Calculated properties

Task: estimate the dielectric-dependent PBE0 result for amorphous Ta0.7Hf0.3O2.35 on 4H-SiC (remark: a learned potential made the glass).
Answer: calculated insulator gap 5.745 eV

Task: estimate the r2SCAN with HSE06 band edges result for interstitial Zr (Zr_i) in K2ZrB2O6 [R-3m, No. 166] (remark: further charges may be stable).
Answer: zero phonon line (electron capture at charge +3) 2.72 eV, relaxation energy (electron capture at charge +3) 1.02 eV, mean phonon energy (electron capture at charge +3) 60 meV, classical barrier to nonradiative capture (electron capture at charge +3) 0.71 eV, emission peak if radiative (electron capture at charge +3) 1.70 eV and emission width at 300 K (electron capture at charge +3) 0.64 eV